Computed values

When BaSnHf2O6 (Pmm2) is calculated with MACE-MPA-0 (machine-learned potential), the unit-cell volume (10 atoms) is 148.4 Å³ and the volume per atom is 14.84 Å³.
When hexagonal TaV3Nb2N6 (P-6, no. 174) is calculated with DFT (PBEsol), the unit-cell volume (12 atoms) is 123.7 Å³.